DFT results

Co₂NCl in Pna2₁ / r2SCAN+rVV10 / density ρ: 4.93 g/cm^3 / energy above the lowest-energy combination of other phases: 248 meV per atom / atomization energy per atom: 4.19 eV/atom
Rb₂AgPS₄ in Fddd / r2SCAN+rVV10 / density ρ: 3.23 g/cm^3 / atomization energy per atom: 3.46 eV/atom